DFT results

At the r²SCAN+rVV10 level, ZnC4O4·2H2O (C2/c) shows a modulus of rigidity (G) of 15 GPa and a modulus of elasticity in tension of 41 GPa.